formula  symmetry  case  method  result
CuSrTeF  P4/nmm  N substituting for Te (N_Te)  r²SCAN with HSE06 band edges  (1-/0) thermodynamic transition level above the valence band edge 0.69 eV; (1-/0) thermodynamic transition level below the conduction band edge 1.85 eV
SnIr2La4  Cmcm  -  DFT-r2SCAN  imaginary part of the interband dielectric function at 3 eV 15; imaginary part of the interband dielectric function at 5 eV 8.6